NaYSe2 [No. 166] by r2SCAN+rVV10 → cell volume (hexagonal axes, 12 atoms) 301.9 Å³
BaAu3Ni2 [No. 191] by DFT (r2SCAN) → cell volume 114.5 Å³, number of atoms in the cell 6
WTa2 [No. 69] by EAM (force field) → cell volume 205.9 Å³, number of formula units Z 4
YAuCd [P4/mmm] by OFR2 → cell volume 129.9 Å³, number of formula units Z 2, volume per atom 21.64 Å³
Mn4CoPd2Ni [I4/mmm] by DFT-PBEsol → cell volume (16 atoms) 210.0 Å³
Cs3TaS4 [No. 217] by r2SCAN+rVV10 → cell volume 579.4 Å³, number of formula units Z 2, volume per atom 36.21 Å³
BaMnSO [No. 11] by DFT-PBEsol → cell volume (Z = 2) 151.7 Å³
Cu9SnRh2 [No. 71] by SG4 → cell volume (Z = 2) 302.3 Å³
HfRu6Al5 [No. 71] by DFT (r2SCAN) → cell volume (24 atoms) 333.6 Å³
LiBO2 [P3121] by DFT (r2SCAN) → cell volume 84.48 Å³, number of formula units Z 3
FePtCo14 [No. 38] by EAM (force field) → cell volume (32 atoms) 361.4 Å³, volume per atom 11.29 Å³
Hg2OBr [No. 15] by r2SCAN+D4 → cell volume (Z = 8) 802.9 Å³, volume per atom 25.09 Å³
MgRhGa4 [Pmma] by DFT (r2SCAN) → cell volume (12 atoms) 202.7 Å³
hcp silver by DFT (r2SCAN) → cell volume (2 atoms) 34.68 Å³
CaMn6P4 [No. 187] by DFT (r2SCAN) → cell volume (Z = 1) 161.0 Å³, volume per atom 14.64 Å³
MnPtTe2 [No. 164] by DFT (LDA) → cell volume (Z = 1) 80.37 Å³
Ca3BiTaO7 [No. 107] by PET-MAD-S 1.6+D3(BJ) (machine-learned potential) → cell volume 379.5 Å³, number of formula units Z 2, volume per atom 15.81 Å³
CaSb2TiS6 [No. 146] by DFT-PBEsol → cell volume (hexagonal axes, 30 atoms) 687.1 Å³
BaBe3B [No. 194] by DFT (r2SCAN) → cell volume 326.2 Å³, number of atoms in the cell 20
Mg2Ag5Al [Pbam] by DFT (r2SCAN) → cell volume 274.9 Å³, number of atoms in the cell 16
Ge4SiTe6 [No. 9] by r2SCAN+rVV10 → cell volume 1383 Å³, number of atoms in the cell 44, volume per atom 31.43 Å³
Ga4Al3N3Sb4 [R3m] by DFT (r2SCAN) → cell volume (hexagonal axes) 862.9 Å³, number of atoms in the cell 42
Ta2RhZn [No. 123] by DFT (r2SCAN) → cell volume 62.52 Å³, number of formula units Z 1
LaAgOS [Cmme] by vdW-DF2 → cell volume (Z = 4) 343.0 Å³
Ti2IrSi2 [No. 12] by DFT-PBEsol → cell volume 294.4 Å³, number of formula units Z 4
lithium hexahydridoplatinate(IV) [No. 225] by DFT (r2SCAN) → cell volume (36 atoms) 299.5 Å³
CuGaSeS [Cc] by DFT (r2SCAN) → cell volume (16 atoms) 322.1 Å³, volume per atom 20.13 Å³
Ba3Al3N5 [No. 2] by DFT (r2SCAN) → cell volume (Z = 2) 356.6 Å³, volume per atom 16.21 Å³
YAgZn [No. 187] by PET-OMAD-S (machine-learned potential) → cell volume (3 atoms) 60.64 Å³
SbFeO3 [No. 160] by MACE-MPA-0 (machine-learned potential) (remark: not the ground state) → cell volume (hexagonal axes, 15 atoms) 210.2 Å³
Ba2SnMo2N4 [No. 63] by DFT (r2SCAN) → cell volume (Z = 4) 817.2 Å³
RhNiCuAl3 [No. 99] by hybrid DFT (HSE06) → cell volume (Z = 1) 76.09 Å³, volume per atom 12.68 Å³